Calculations on FeRu4Ga3 [P4/mmm, #123] with r²SCAN yield a cell volume of 106.7 Å³ and a number of formula units Z of 1.
Calculations on AgCuAs2S2 [Pmn2_1, #31] with PBE yield a cell volume (Z = 2) of 264.0 Å³ and a volume per atom of 22.00 Å³.
With HSE06, we obtain for Na2LiTaS4 [P-42m, #111] a cell volume of 291.5 Å³, a number of formula units Z of 1 and a volume per atom of 36.44 Å³.
Calculations on Ru2PdNi3GeSi2 [Ama2, #40] with r²SCAN yield a cell volume (Z = 4) of 445.2 Å³.
With PBE, we obtain for wurtzite AlP [P63mc] a cell volume (4 atoms) of 83.44 Å³.
Calculations on C10H14CoN8O2 [P-1, #2] with r²SCAN+rVV10 yield a cell volume of 336.0 Å³, a number of formula units Z of 1 and a volume per atom of 9.600 Å³.
With rigid-ion Morse (force field), we obtain for Ca5ZnO6 [Amm2, #38] a cell volume of 379.7 Å³ and a number of formula units Z of 2.
With MACE-MPA-0 (machine-learned potential), we obtain for RbCd4P2As [R-3m, #166] a cell volume (hexagonal axes) of 640.6 Å³ and a number of atoms in the cell of 24.
With MS2, we obtain for Ti2Al [P6_3/mmc, #194] a cell volume of 98.20 Å³ and a number of atoms in the cell of 6.
Calculations on silver metagermanate [Cc, #9] with PBEsol yield a cell volume of 353.4 Å³ and a number of atoms in the cell of 24.
With PBE, we obtain for HgZnGaSb2 [P2/m] a cell volume of 133.4 Å³ and a number of atoms in the cell of 5.
With PBE, we obtain for URu2Sb [P6_3/mmc, #194] a cell volume of 155.9 Å³, a number of formula units Z of 2 and a volume per atom of 19.49 Å³.
Calculations on IrSnSb [P2/m] with r²SCAN yield a cell volume (Z = 2) of 137.3 Å³ and a volume per atom of 22.89 Å³.
Calculations on Ag2CdGeTe4 [I-42m, #121] with SCAN+rVV10 yield a cell volume (Z = 2) of 500.3 Å³.
With HSE06, we obtain for MgLiCuSiSTe3 [P1, #1] a cell volume (Z = 1) of 209.4 Å³ and a volume per atom of 26.18 Å³.
Calculations on CaZn4SeTe4 [Imm2, #44] with PBEsol yield a cell volume of 583.9 Å³ and a number of formula units Z of 2.